Calculated properties

[PET-OMAD-S (machine-learned potential)] Sc4TiVNi6 [C2/m, no. 12]: unit cell volume = 346.4 Å³, number of atoms in the cell = 24, volume per atom = 14.43 Å³
[r2SCAN] OsN4F3 [Cc, no. 9]: conventional cell volume (32 atoms) = 498.9 Å³
[SCAN+rVV10] CS2 [P4_2/mnm, no. 136]: volume of the conventional unit cell = 155.3 Å³, number of formula units Z = 2
[rigid-ion Morse (force field)] CaSrZr2O6 [Amm2, no. 38]: volume of the conventional unit cell = 285.1 Å³, number of formula units Z = 2
[r²SCAN+rVV10] SnTe [Cmcm]: unit-cell volume (8 atoms) = 253.4 Å³, volume per atom = 31.67 Å³
[PBE+D3(BJ)] InB5P6 [Amm2, no. 38]: conventional cell volume = 404.5 Å³, number of atoms in the cell = 24
[HSE06+D3] ZrRhSb [F-43m]: cell volume V (12 atoms) = 236.2 Å³, volume per atom = 19.68 Å³
[MACE-MPA-0 (machine-learned potential)] HfNb3CN2 [Imm2, no. 44]: volume of the conventional unit cell (14 atoms) = 175.6 Å³, volume per atom = 12.54 Å³
[r2SCAN] HfW7 [Im-3m, no. 229]: cell volume (Z = 2) = 261.1 Å³
[HSE06] Ba4SnS5 [I4/mmm]: volume of the conventional unit cell (Z = 2) = 627.8 Å³
[PBE] In3Ga2Sb4As [R3m, no. 160]: cell volume V (hexagonal axes) = 980.0 Å³, number of formula units Z = 3
[r²SCAN-L] Cs2MgSnS4 [I-42m, no. 121]: volume of the unit cell = 476.6 Å³, number of atoms in the cell = 16, volume per atom = 29.79 Å³
[PBE+D3(BJ)] NbW2MoS8 [Pmm2, no. 25]: conventional cell volume (12 atoms) = 211.7 Å³
[PBEsol] Ti3ZrNb2N6 [P3m1, no. 156]: unit cell volume = 122.7 Å³, number of atoms in the cell = 12, volume per atom = 10.22 Å³
[LDA] ZnSnN2 [P-6m2, no. 187]: unit cell volume = 56.70 Å³, number of atoms in the cell = 4
[PET-OMat-S (machine-learned potential)] TiCuInAl [P4mm, no. 99]: volume of the unit cell = 65.58 Å³, number of formula units Z = 1, volume per atom = 16.39 Å³
[r2SCAN] Ti4CoNi [F-43m]: cell volume = 1407 Å³, number of formula units Z = 16
[LDA] ordered Sb1.5As3.5Ga2 [R3m, no. 160] (remark: doubtful: the cells may differ in a second way, such as a distortion that only some of them made, so their differences needn't come from the stated change): volume of the conventional unit cell (hexagonal axes) = 992.9 Å³, number of atoms in the cell = 42
[r2SCAN] Mg2Pd4AlSn [R-3m, no. 166]: cell volume (hexagonal axes, 24 atoms) = 378.5 Å³
[PBEsol] Sn4Ge2S3Te3 [P2/m, no. 10]: volume of the conventional unit cell (Z = 1) = 312.4 Å³
[SevenNet-0 (machine-learned potential)] IrCu5 [C2/m, no. 12]: unit-cell volume (Z = 2) = 148.5 Å³
[PBEsol] Au2Ga2Se3S [Cm, no. 8]: cell volume = 402.0 Å³, number of formula units Z = 2, volume per atom = 25.12 Å³
[r²SCAN+rVV10] NaSc4Se5 [R-3m, no. 166]: unit cell volume (hexagonal axes) = 635.7 Å³, number of formula units Z = 3
[r²SCAN+rVV10] Cs2IBr5 [R-3m]: cell volume V (hexagonal axes) = 891.6 Å³, number of atoms in the cell = 24, volume per atom = 37.15 Å³